First-principles data

Mg4PtZnGe2 in P-6m2 was studied in DFT-r2SCAN, where its cell volume V equals 146.9 Å³ and its number of formula units Z equals 1.

HfZrGeSiO8 in I-4 was studied in DFT-PBE, where its cell volume equals 248.3 Å³ and its number of formula units Z equals 2.

Within DFT-r2SCAN, AuGe in Pmma is found to have a conventional cell volume (Z = 12) of 491.0 Å³ and a volume per atom of 20.46 Å³.

Within r2SCAN+rVV10, Er2GaS in Cmcm is found to have a volume of the unit cell (16 atoms) of 339.7 Å³ and a volume per atom of 21.23 Å³.

SrAgLiGe2 in I-4m2 was studied in DFT-PBEsol, where its unit cell volume equals 204.6 Å³ and its number of atoms in the cell equals 10.

GeTaO4 in C2/m was studied in DFT-r2SCAN, where its volume of the conventional unit cell equals 721.0 Å³, its number of formula units Z equals 8 and its volume per atom equals 15.02 Å³.

Within DFT-PBEsol, HgZnSeTe in R3m is found to have a conventional cell volume (hexagonal axes) of 340.2 Å³ and a number of atoms in the cell of 12.

Within rVV10, CO2 in Pbcn (remark: doubtful: two programs disagree under rVV10) is found to have a cell volume V (12 atoms) of 166.8 Å³.

Within r2SCAN+D3(BJ)-ATM, Cu5Ge in Cmmm is found to have a volume of the unit cell of 142.7 Å³ and a number of formula units Z of 2.

Ag2BeSiTe4 in I-4 was studied in HSEsol, where its unit-cell volume equals 434.4 Å³, its number of formula units Z equals 2 and its volume per atom equals 27.15 Å³.

BaSrSi in Pnma was studied in DFT-PBEsol, where its conventional cell volume equals 413.9 Å³ and its number of formula units Z equals 4.

NbMoN2 in P-6m2 was studied in PET-MAD-S 1.6 (machine-learned potential), where its cell volume (Z = 1) equals 41.47 Å³ and its volume per atom equals 10.37 Å³.

Nb2Fe3Co in R-3m was studied in MACE-MPA-0 (machine-learned potential), where its cell volume V (hexagonal axes, 18 atoms) equals 237.4 Å³ and its volume per atom equals 13.19 Å³.

Within DFT-r2SCAN, V2Ga5 in P4/mbm is found to have a unit cell volume (Z = 2) of 216.3 Å³ and a volume per atom of 15.45 Å³.

CaMg2Pd in Cmcm was studied in DFT-r2SCAN, where its unit cell volume (Z = 4) equals 369.3 Å³.

LiGaO2 in I-42d was studied in r2SCAN+D3(BJ)-ATM, where its conventional cell volume equals 169.7 Å³ and its number of atoms in the cell equals 16.

CdZnTe2 in P-4m2 was studied in revPBE+D3, where its conventional cell volume equals 127.5 Å³, its number of formula units Z equals 1 and its volume per atom equals 31.89 Å³.

Within PET-OMat-S+D3(BJ) (machine-learned potential), CH4N2Se in Pmc21 is found to have a unit-cell volume of 368.3 Å³, a number of formula units Z of 4 and a volume per atom of 11.51 Å³.

PdNi2 in P-3m1 was studied in PET-OMat-S (machine-learned potential), where its conventional cell volume (Z = 1) equals 37.48 Å³.

Mg2GeSe4 in I-42m was studied in r2SCAN+rVV10, where its conventional cell volume (14 atoms) equals 379.7 Å³.

Al6C3N2 in R-3m was studied in SCAN+rVV10, where its cell volume V (hexagonal axes) equals 366.2 Å³ and its number of atoms in the cell equals 33.

Within MACE-MPA-0 (machine-learned potential), PtPd4CoSi3 in Pm is found to have a conventional cell volume (9 atoms) of 126.6 Å³ and a volume per atom of 14.07 Å³.

Within SCAN, CsRbI2 in P4/mmm is found to have a volume of the conventional unit cell of 217.5 Å³, a number of formula units Z of 1 and a volume per atom of 54.37 Å³.

LiBe(SO4)F in Cc was studied in DFT-r2SCAN, where its conventional cell volume equals 363.2 Å³ and its number of formula units Z equals 4.